crystal	space group	case	method	result
Ge2SeS	P21/m	(001) surface, ending in Ge over S, from the bulk band edges	HSE	surface electron affinity (EA) 3.47 eV
LaCN₂F	-	(110) film, ca. 13 Å thick, in the ordered crystal's own setting	vdW-DF3-opt2	electron affinity (EA) 2.66 eV
double perovskite Ba₂MgMoO₆(110) surface	-	top layer 2 O, then Ba₂MgMoO₂, from the bulk band edges	r²SCAN	surface electron affinity (EA) 3.63 eV
Zn2SeS	R3m	(01-18) surface, ending in Zn2SeS over Zn2SeS, from the bulk band edges	HSE	surface electron affinity (EA) 3.70 eV
L-SbOF	Pnma	(102) surface, ending in half a plane of Sb over F (out of OF), O and Sb, from the bulk band edges	HSE	surface electron affinity (EA) 1.50 eV
HfTi₂Ni₄Sb₄(101) surface	I4̄2m	top layer half a plane of Sb, then Ni, from the bulk band edges	HSE	surface electron affinity (EA) 3.93 eV
CdZnS2	Pna21	(010) surface, 11.9 Å film	WC	surface electron affinity (EA) 4.22 eV
Zn2TeSe	P-4m2	(001) surface, ending in half a plane of Zn over Se, from the bulk band edges	r2SCAN+rVV10	surface electron affinity (EA) 3.93 eV